Within WC, C15 Au₂Pb is found to have a unit cell volume (Z = 8) of 511.1 Å³.
AgMn₂FeSe₄ (Pmn2₁) was studied in r2SCAN, where its unit cell volume (16 atoms) equals 391.7 Å³ and its volume per atom equals 24.48 Å³.
Within PBEsol, Be₃ZnO₄ (Amm2) is found to have a unit cell volume (Z = 2) of 134.3 Å³.
Within r2SCAN, PtCu₄Ga (P3̄m1) is found to have a unit cell volume (Z = 1) of 76.05 Å³.
Within rev-vdW-DF2, Mn (Im3̄m) is found to have a unit cell volume of 21.30 Å³, a number of atoms in the cell of 2 and a volume per atom of 10.65 Å³.
Cu₃HgMnSbO₆ (C2) was studied in r2SCAN+U, where its unit cell volume equals 319.0 Å³ and its number of formula units Z equals 2.
Within OFR2, Zr3Ni (Pm-3n) is found to have a unit cell volume (Z = 2) of 152.9 Å³ and a volume per atom of 19.11 Å³.
Y2Fe2In (Cmmm) was studied in HSE06, where its unit cell volume (Z = 2) equals 206.5 Å³.
Within r2SCAN, KBC₇ (R3̄m) is found to have a unit cell volume (hexagonal axes) of 715.0 Å³ and a number of atoms in the cell of 54.
Cd5HgSSe5 (R3) was studied in WC, where its unit cell volume (hexagonal axes) equals 986.3 Å³ and its number of atoms in the cell equals 36.
Zn₂IBr₃ (P4̄m2) was studied in PBEsol, where its unit cell volume equals 156.6 Å³, its number of formula units Z equals 1 and its volume per atom equals 26.10 Å³.
MgSnSe₂ (C2/m) was studied in LDA, where its unit cell volume (16 atoms) equals 377.0 Å³.
Within r2SCAN+rVV10, Na₂Cd (P6₃/mmc) is found to have a unit cell volume (Z = 2) of 170.9 Å³.
Within r2SCAN+U, SnMo₅O₈ (P2₁/c) is found to have a unit cell volume (56 atoms) of 734.7 Å³.
Within r2SCAN, Na6Te5 (R-3m) is found to have a unit cell volume (hexagonal axes) of 1085 Å³ and a number of formula units Z of 3.
Within r2SCAN, Ti8V2Ir (C2/m) is found to have a unit cell volume (22 atoms) of 357.1 Å³.
Within MACE-MPA-0 (machine-learned potential), YSc₂In₃S₆ (C2/m) is found to have a unit cell volume (Z = 2) of 578.8 Å³ and a volume per atom of 24.12 Å³.
Rb₂KAlF₆ (Fm3̄m) was studied in PBEsol, where its unit cell volume (Z = 4) equals 654.1 Å³.
Within r2SCAN, In₃NP₂ (Pm) is found to have a unit cell volume (12 atoms) of 262.5 Å³ and a volume per atom of 21.88 Å³.
Within HSE06, IrGa (Pnma) is found to have a unit cell volume of 118.4 Å³ and a number of formula units Z of 4.
Within r2SCAN, NbSb (P2₁3) is found to have a unit cell volume (Z = 4) of 160.8 Å³ and a volume per atom of 20.10 Å³.
Within rigid-ion Morse (force field), GeO₂ (I4₁/amd) is found to have a unit cell volume of 122.3 Å³ and a number of formula units Z of 4.
Sr₃CaPd₈ (R3m) was studied in r2SCAN, where its unit cell volume (hexagonal axes, 36 atoms) equals 715.3 Å³.
Ga₂InBAs₄ (Pm) was studied in r2SCAN, where its unit cell volume equals 173.3 Å³ and its number of formula units Z equals 1.